We ran SOGGA on RuCo2Ga (Fm-3m) and found that its volume of the conventional unit cell is 191.6 Å³, its number of formula units Z is 4 and its volume per atom is 11.97 Å³.